First-principles data

Compound	Space group	Theory	γ$_{surf}$ [J m⁻²]
MgHf$_2$N$_3$(001)	Immm, orthorhombic	r²SCAN	1.52